Q: What does HSE06 hybrid DFT give for nickel aluminum arsenide (Ni6AlAs) (space group P4/mmm, No. 123)?
A: The theoretical band gap is 0.00 eV.

Task: estimate the r2SCAN meta-GGA result for Pt3TeSe3S2 (space group Cm, No. 8) ((010) biaxial strain, ε_∥ = -4.5%, ε_⊥ = 0).
Answer: theoretical band gap 0.00 eV

Task: estimate the HSE06 with spin-orbit coupling result for chalcopyrite magnesium germanium diarsenide.
Answer: theoretical band gap 1.51 eV

Q: What does HSE06 hybrid DFT give for CrCaB3O7 (space group Cmme, No. 67)?
A: The theoretical band gap is 4.56 eV.

Q: What does r2SCAN meta-GGA give for intermetallic Sr3CaMg (space group C2/m, No. 12)?
A: The theoretical band gap is 0.00 eV.

Q: What does HISS give for a (100) slab of intermetallic Ti2Bi (space group I4/mmm, No. 139) (6.1-Å-thick slab)?
A: The theoretical band gap is 0.00 eV.

Task: estimate the HSE06 hybrid DFT result for CsRb2AgS2 (space group Pnnm).
Answer: theoretical band gap 3.31 eV

Task: estimate the HSE06 hybrid DFT result for C8H8Br4 (space group P2_1/c, No. 14).
Answer: theoretical band gap 4.41 eV

Q: What does BEEF-vdW give for SbInO3 (space group Pnma)?
A: The theoretical band gap is 1.88 eV.

Task: estimate the GW (G0W0@r2SCAN) result for GeSi7 (space group P-43m) (start: r²SCAN).
Answer: theoretical band gap 1.12 eV

As measured, SrSe (phase not stated) has a band gap of 3.81 eV (2 K, indirect, X-Γ).
Q: What does HSE06 hybrid DFT give for strontium monoselenide (space group P6_3/mmc, No. 194)?
A: The theoretical band gap is 3.29 eV.

Q: What does DD-RSH-CAM with spin-orbit coupling give for LiLuO2 (space group R-3m)?
A: The theoretical band gap is 7.78 eV.

Task: estimate the BEEF-vdW result for Sb4S3Se2Te (space group P3m1, No. 156) (uniaxial strain ∥ [1-100]: -0.75%).
Answer: theoretical band gap 0.49 eV

Task: estimate the DFT (PBEsol) result for vanadium silver carbide (V2Ag2C) (space group R-3m, No. 166).
Answer: theoretical band gap 0.00 eV

Task: estimate the rev-vdW-DF2 result for intermetallic Ta7Mo (space group Cmmm, No. 65).
Answer: theoretical band gap 0.00 eV

Q: What does HSE06 hybrid DFT give for MoBO3 (space group C2/c, No. 15)?
A: The theoretical band gap is 2.69 eV.

Task: estimate the HSE06+D3 result for gallium aluminum selenide (GaAlSe3) (space group Cmc2_1, No. 36).
Answer: theoretical band gap 2.72 eV

Q: What does HISS give for intermetallic TiAgAl2 (space group Fm-3m, No. 225)?
A: The theoretical band gap is 0.00 eV.

Task: estimate the HSE06 hybrid DFT result for barium strontium lead sulfide (Ba2SrPbS4) (space group P2/m, No. 10).
Answer: theoretical band gap 3.01 eV

Q: What does HSE06 hybrid DFT give for intermetallic Rb3AuSn4 (space group Pmmn, No. 59)?
A: The theoretical band gap is 0.97 eV.

Q: What does r2SCAN+U give for NiYBO4 (space group P-3m1, No. 164)?
A: The theoretical band gap is 2.09 eV.

Q: What does HSE06 hybrid DFT give for CeOF (space group R-3m)?
A: The theoretical band gap is 3.41 eV.

Q: What does HSE06 hybrid DFT give for potassium cerium copper chloride (K2CeCuCl8) (space group P-1, No. 2)?
A: The theoretical band gap is 2.49 eV.

Task: estimate the DD-r2SCANH with spin-orbit coupling result for GaBa4Sb3O12 (space group I4_1/amd, No. 141).
Answer: theoretical band gap 1.41 eV